Simulation summary

Q: What does r2SCAN+rVV10 with HSE06 band edges give for a substitutional chromium impurity at the tin site in platinum tin sulfide (Pt2SnS6) in C2/m, #12 (remark: further charges may be stable)?
A: The no. of unpaired e⁻ (charge -1) is 3.

Task: estimate the DFT-r2SCAN result for the Sr-Pd-Ag compound Sr2Pd2Ag in C2/c, #15.
Answer: ⟨V_Bader⟩(Sr) 19.9 Å3, ⟨V_Bader⟩(Pd) 27.2 Å3 and ⟨V_Bader⟩(Ag) 27.5 Å3

Q: What does DFT-r2SCAN give for the Mo-Ru-Ga compound Mo2Ru3Ga in P4/mmm, #123?
A: The single-crystal elastic constant C11 is 423 GPa, the single-crystal elastic constant C12 is 154 GPa, the single-crystal elastic constant C13 is 241 GPa, the single-crystal elastic constant C33 is 332 GPa, the single-crystal elastic constant C44 is 146 GPa and the single-crystal elastic constant C66 is 113 GPa.

Q: What does DFT-r2SCAN give for Sr5VN5 in Pbcm?
A: The single-crystal elastic constant C44 is 41.3 GPa, the single-crystal elastic constant C55 is 43.8 GPa and the single-crystal elastic constant C66 is 39.1 GPa.

Task: estimate the DFT-r2SCAN result for scandium indium nitride (Sc6In2N) in Fm-3m, #225.
Answer: polycrystalline Poisson's ratio ν (Hill average) 0.237, v_L (polycrystal) 5.654 km/s, v_t (polycrystal) 3.319 km/s and θ_D from elastic constants 401.2 K

Task: estimate the DFT-r2SCAN result for Cu 2p in lanthanum copper antimonide (La3Cu3Sb4) in I-43d, #220 (reference: copper, in space group 225).
Answer: core-level-to-VBM binding energy difference 933.23 eV, core-level shift (CLS) 0.53 eV, initial-state BE shift 0.18 eV and final-state contribution to the core-level shift 0.35 eV

Task: estimate the r2SCAN+rVV10 result for amorphous indium zinc zirconium hafnium oxide (Zn/(In+Zn+Zr+Hf) = 0.3, Zr/(In+Zn+Zr+Hf) = 0.23, Hf/(In+Zn+Zr+Hf) = 0.15) (remark: a learned potential made the glass).
Answer: harmonic vibrational heat capacity per unit mass at 500 K 0.447 J/(g K) and harmonic vibrational heat capacity per unit mass at 600 K 0.459 J/(g K)

Q: What does r2SCAN+rVV10 give for Cs3Sc8Zr4O8N8 in R-3m?
A: The incompressibility is 122 GPa.

Q: What does r2SCAN + SOC give for BeP2 in C2/c (remark: The undoped crystal's own electrons and holes change the coefficient by 10 μV/K or more up to 10¹⁸ per cm³ at 900 K, and the second set's often at heavier doping and lower temperature too. Those values hang on the gap, and on giving electrons and holes the same relaxation time. r2SCAN usually makes a gap too narrow. HSE06 gives these bands a gap of 1.53 eV)?
A: The undoped thermopower S at 600 K with relaxation time inversely proportional to the DOS is 344 uV/K and the undoped thermopower S at 900 K with relaxation time inversely proportional to the DOS is 211 uV/K.

Q: What does DFT-r2SCAN give for BaGeTeO6 in P312, #149?
A: The F_vib including zero-point energy at 50 K is 71 meV/atom, the F_vib including zero-point energy at 100 K is 70 meV/atom, the F_vib including zero-point energy at 200 K is 60 meV/atom, the F_vib including zero-point energy at 298 K is 44 meV/atom, the F_vib including zero-point energy at 600 K is -41 meV/atom and the F_vib including zero-point energy at 1000 K is -208 meV/atom.

Q: What does DFT-HSE06 give for barium zirconium fluoride (BaZrF6) in R-3, #148?
A: The computed E_g^dir is 9.12 eV and the computed fundamental gap including spin–orbit effects is 8.95 eV.

Task: estimate the B1WC result for Cd2HgS2Te in Imm2, #44 (+1.5% biaxial strain in the (010) plane).
Answer: computed direct band gap 0.888 eV